Simulation summary

RhGeTe4 (C2/m) by r2SCAN+rVV10 => work function W of the 2D sheet 5.17 eV, out-of-plane distance between a layer's outermost nuclei 3.26 Å, bulk interlayer spacing 5.50 Å, minimum interlayer atom–atom distance 3.33 Å